First-principles data

With r²SCAN, we obtain for tetragonal Ta5VSi4 in P4/m a volume of the conventional unit cell of 152.5 Å³ and a number of formula units Z of 1.
Calculations on triclinic RbAg2ThCl8 in P-1 with r2SCAN+rVV10 yield a unit cell volume of 343.4 Å³ and a number of formula units Z of 1.
Calculations on cubic Cs2RbCuF6 in Fm-3m with r²SCAN yield a unit cell volume of 757.6 Å³ and a number of formula units Z of 4.
With SOGGA, we obtain for cubic ZnRhTe in F-43m a unit cell volume of 223.1 Å³ and a number of atoms in the cell of 12.
With r²SCAN, we obtain for hexagonal CaZnAl in P-62m a unit-cell volume (Z = 3) of 190.6 Å³.
Calculations on tetragonal La2YS3 in I4/mmm with r²SCAN yield a volume of the conventional unit cell (Z = 2) of 289.2 Å³.
Calculations on RbBrF2 in I4/mcm with r2SCAN+rVV10 yield a unit-cell volume (16 atoms) of 347.5 Å³ and a volume per atom of 21.72 Å³.
Calculations on Y4AlN5 in R-3m with PBEsol yield a unit cell volume (hexagonal axes, 30 atoms) of 393.1 Å³.
With rVV10, we obtain for Ta3S2 in I4/mmm a cell volume (10 atoms) of 181.3 Å³.
With r2SCAN+rVV10, we obtain for rhombohedral SrSn2Sb2 in R-3m a conventional cell volume (hexagonal axes, 15 atoms) of 482.0 Å³.
With PBEsol, we obtain for trigonal SnGe3 in P3m1 a unit cell volume of 102.7 Å³ and a number of formula units Z of 1.
Calculations on orthorhombic Sr2Au3Ga in Pmm2 with r²SCAN yield a conventional cell volume (Z = 1) of 152.2 Å³.